First-principles data

MnFe$_3$ [Pm-3m, No. 221]; MEAM (force field); cell volume: 47.66 Å³; number of formula units Z: 1; volume per atom: 11.91 Å³
simple cubic germanium; r2SCAN meta-GGA; unit cell volume: 19.13 Å³; number of atoms in the cell: 1
Y$_2$ScGaN$_4$ [Cm, No. 8]; DFT (PBE); unit cell volume (16 atoms): 207.8 Å³; volume per atom: 12.99 Å³
CoRuBr6 [C2/m]; r2SCAN+rVV10; cell volume: 412.9 Å³; number of formula units Z: 2; volume per atom: 25.81 Å³
Zr$_4$Si$_2$CN [P-3m1, No. 164]; DFT (PBEsol); unit cell volume (8 atoms): 123.6 Å³
Sr3LaAsSe3 [I-43m]; r2SCAN+rVV10; cell volume (64 atoms): 1935 Å³; volume per atom: 30.24 Å³
clinopyroxene-type lithium metavanadate; r2SCAN meta-GGA; unit cell volume (40 atoms): 464.8 Å³
Bi$_2$S$_5$ [P1, No. 1]; r2SCAN+rVV10; unit cell volume (Z = 8): 1491 Å³
GaAlAsSb [Pmm2]; PBE+D3(BJ); unit-cell volume: 103.4 Å³; number of formula units Z: 1
TiNbSb [I4mm, No. 107]; DFT (PBEsol); unit cell volume: 108.6 Å³; number of atoms in the cell: 6; volume per atom: 18.11 Å³
BiMnVO$_5$ [P-1, No. 2]; DFT (PBEsol); unit cell volume: 219.0 Å³; number of formula units Z: 2
KSnSb [P6$_3$mc, No. 186]; r2SCAN meta-GGA; cell volume V: 221.1 Å³; number of formula units Z: 2; volume per atom: 36.85 Å³
UCoIrAlSi [P4/nmm, No. 129]; r2SCAN meta-GGA; volume of the conventional unit cell: 163.1 Å³; number of atoms in the cell: 10
GeO2 [P43212]; DFT (PBEsol); unit cell volume (12 atoms): 178.5 Å³; volume per atom: 14.88 Å³
CaMgSn [P4/nmm, No. 129]; DFT-LDA; unit-cell volume (Z = 2): 154.4 Å³; volume per atom: 25.73 Å³
Ca$_2$Mg$_2$As$_2$O [I4/mmm, No. 139]; r2SCAN+rVV10; unit cell volume: 262.9 Å³; number of formula units Z: 2; volume per atom: 18.78 Å³
Ta$_2$Ti$_3$C$_2$N$_3$ [P3m1, No. 156]; SevenNet-l3i5 (machine-learned potential); cell volume: 106.9 Å³; number of formula units Z: 1
CaEu2OsO6 [P21/c]; r2SCAN meta-GGA; volume of the unit cell (Z = 2): 266.4 Å³; volume per atom: 13.32 Å³
FeRu$_3$ [Pmm2, No. 25]; r2SCAN meta-GGA; unit cell volume (4 atoms): 52.56 Å³; volume per atom: 13.14 Å³
GeSiAs2Cl2 [C2]; DFT-LDA; volume of the unit cell (12 atoms): 318.4 Å³; volume per atom: 26.53 Å³
NiCo$_3$Sn$_6$Te$_6$ [R-3, No. 148]; r2SCAN meta-GGA; volume of the conventional unit cell (hexagonal axes): 1168 Å³; number of formula units Z: 3
wolframite-type scandium tantalate [P2/c, No. 13]; PET-MAD-S 1.6 (machine-learned potential); volume of the conventional unit cell (Z = 2): 139.5 Å³; volume per atom: 11.63 Å³
Bi$_2$SCl$_4$ [P2$_1$/m, No. 11]; r2SCAN+rVV10; unit cell volume (14 atoms): 354.5 Å³
Mg4NiGeH4 [P-42m]; r2SCAN+rVV10; volume of the unit cell: 131.4 Å³; number of atoms in the cell: 10